DFT results

Ti2WC2Si in P63mc was studied in PET-OMAD-S (machine-learned potential) (remark: without LO-TO splitting), where its highest-frequency Γ mode without LO–TO splitting equals 665 cm-1. Within r2SCAN, ZnB2GeN4 in I-42m is found to have an average volume per atom of 8 Å³ per atom. Within r2SCAN, BaCu2(AsO4)2 in P-1, triclinic is found to have a splitting between the top valence band and the next same-spin band of 0.01 eV. Within HSE06, TlV5Se8 in Cm, monoclinic is found to have a calculated electronic band gap of 0.8 eV.